Simulation summary

[r²SCAN+rVV10 shifted to the HSE06 gap] C₁₈H₂₆N₄O₁₂Zn (P1̄): energy at which direct absorption first reaches 1 per micrometre = 4.78 eV, computed excess of the optical onset over the energy gap = 0.32 eV, energy at which direct absorption first reaches 10 per micrometre = 4.83 eV, α_direct at λ = 589 nm = 0.00 per μm, maximum theoretical PV efficiency for a 0.5-micrometer-thick absorber (direct absorption only) = 0.0 %
[r²SCAN with spin–orbit coupling] BeP₂ (C2/c), free carriers (electrons) (remark: The undoped crystal's own electrons and holes change the coefficient by 10 μV/K or more up to 10¹⁸ per cm³ at 900 K, and the second set's often at heavier doping and lower temperature too. Those values hang on the gap, and on giving electrons and holes the same relaxation time. r2SCAN usually makes a gap too narrow. HSE06 gives these bands a gap of 1.53 eV): thermopower at 300 K for a doping level of 1e+18 cm⁻³ = -534 μV/K, thermopower at 300 K for a doping level of 1e+19 cm⁻³ = -337 μV/K, thermopower at 300 K for a doping level of 1e+20 cm⁻³ = -154 μV/K, thermopower at 300 K for a doping level of 1e+21 cm⁻³ = -52 μV/K
[HSE06 with spin–orbit coupling] CuYBaTe₃ (Cmcm), free carriers (electrons): thermopower at 300 K for a doping level of 1e+18 cm⁻³ = -405 μV/K, thermopower at 300 K for a doping level of 1e+19 cm⁻³ = -214 μV/K, thermopower at 300 K for a doping level of 1e+20 cm⁻³ = -70 μV/K
[r²SCAN] Pt₂Sc₂Si₃ (Cmcm): scandium 3d occupation number per atom = 2.0, EF-referenced center of mass of the occupied Sc 3d partial DOS = -2.45 eV, platinum 5d occupation number per atom = 9.0, EF-referenced center of mass of the occupied Pt 5d partial DOS = -4.60 eV, silicon 3p occupation number per atom = 3.1, EF-referenced center of mass of the occupied Si 3p partial DOS = -4.37 eV
[r²SCAN] VNbO₅ (Pnma), neutral vacant vanadium site (Va_V), V-rich: E_form = 11.81 eV
[r²SCAN with spin–orbit coupling] ZnCa₂O₃ (Cmc2₁), valence-band holes: thermopower at 300 K for a doping level of 1e+18 cm⁻³ = 773 μV/K, thermopower at 300 K for a doping level of 1e+19 cm⁻³ = 574 μV/K, thermopower at 300 K for a doping level of 1e+20 cm⁻³ = 376 μV/K, thermopower at 300 K for a doping level of 1e+21 cm⁻³ = 173 μV/K
[r²SCAN] Cu₅SrP₃ (Cmcm): formation energy per atom = -0.42 eV atom⁻¹
[r²SCAN] AlTi₃C₄ (Pm3̄m), dilute Si dopant (remark: it replaces Al): dissolution enthalpy under solute-saturated conditions = 0.50 eV, volume change = -2.6 Å³ per solute atom
[r²SCAN] MgKP (P4/nmm), at a temperature of 300 K: median group velocity of heat-carrying phonons along the direction of lowest thermal conductivity = 1.7 km/s, median lifetime of heat-carrying phonons along the direction of lowest thermal conductivity = 9.1 ps
[r²SCAN] Ti5Cu8Al3 (Pm-3m): shear modulus G = 57.5 GPa, Young's modulus (Y) = 152 GPa
[r²SCAN] CrGe3 (Pmma), no spin: average volume per atom = 20.0 Å^3/atom
[r²SCAN+rVV10] C₉H₉NO₃ (P1̄): E_above_hull = 374 meV atom⁻¹, energy of cohesion = 4.85 eV atom⁻¹, mass density = 1.47 g cm⁻³
[rev-vdW-DF2] HfSeH2 (R3m), -2.25% biaxial strain in the (0001) plane: lowest q = 0 optical phonon frequency ν_opt (minus sign if imaginary) = 171.4 cm^-1
[r²SCAN] Hf3Sc on amorphous HfSiO4 (remark: a learned potential made the glass; this method failed a lab check: effective work function on HfO₂): effective work function (EWF) = 4.02 eV
[PBEsol, with the gap widened to HSE06's] TbBiO3 (R-3), carriers: electrons (remark: 4f levels left out): high-frequency dielectric constant with the band gap corrected to the HSE06 value = 4.6, static dielectric constant with the band gap corrected to the HSE06 value = 23.7
[r²SCAN with spin–orbit coupling] Ca₃Te₂S (P3̄m1), free carriers (electrons): maximum PF/τ at 300 K = 11 ×10¹⁰ W/(m K² s), maximum PF/τ at 600 K = 29 ×10¹⁰ W/(m K² s), maximum PF/τ at 900 K = 51 ×10¹⁰ W/(m K² s)
[r²SCAN+U shifted to the HSE06 gap] Ni₂MgTl₃F₉ (P3̄m1): energy at which direct absorption first reaches 1 per micrometre = 4.85 eV, computed excess of the optical onset over the energy gap = 0.19 eV, energy at which direct absorption first reaches 10 per micrometre = 4.94 eV, α_direct at λ = 589 nm = 0.00 per μm, maximum theoretical PV efficiency for a 0.5-micrometer-thick absorber (direct absorption only) = 0.0 %
[r²SCAN shifted to the HSE06 gap] Cr₂S₃ (P3̄): computed excess of the optical onset over the energy gap = 0.00 eV, energy at which direct absorption first reaches 10 per micrometre = 1.76 eV, α_direct at λ = 589 nm = 22 per μm, maximum theoretical PV efficiency for a 0.5-micrometer-thick absorber (direct absorption only) = 33.2 %
[r²SCAN] La4CoPt (C2/c): density of electronic states at εF = 0.74 per eV per atom
[r²SCAN+rVV10] C6H18O6P3RuS6 (C2/c): ruthenium 4d occupation number per atom = 6.9, band center ε_4d − E_VBM of occupied Ru states = -2.09 eV, hydrogen 1s occupation number per atom = 0.6, band center ε_1s − E_VBM of occupied H states = -6.01 eV, carbon 2p occupation number per atom = 3.0, band center ε_2p − E_VBM of occupied C states = -6.63 eV
[r²SCAN+rVV10 shifted to the HSE06 gap] MnCd₂MgTe₄ (Pmm2): long-wavelength refractive index = 2.53, ε∞ = 6.40, real refractive index (589 nm) = 2.80, birefringence in the long-wavelength limit = 0.011, optical anisotropy Δn (589 nm) = 0.015, energy at which direct absorption first reaches 1 per micrometre = 2.41 eV
[linear response in PBEsol] Al₅Si (P4/mmm): EPC constant λ = 0.74
[r²SCAN] Pt₇Sc (Fm3̄m): N(EF) including spin-orbit coupling = 0.97 per eV per atom, cohesive energy including spin-orbit coupling = 5.54 eV atom⁻¹
[r²SCAN+rVV10] RhF₄ (P2₁/c): magnetization M = 0.00 μB/atom